Simulation summary

Crystal & Symmetry & Method & Result \\
\hline
NbMoCo & Fmmm, orthorhombic & DFT-r2SCAN & volume of the conventional unit cell (24 atoms) 349.7 Å³; volume per atom 14.57 Å³ \\
monoclinic CuF2 & P21/c & r²SCAN-L & unit cell volume (6 atoms) 70.26 Å³ \\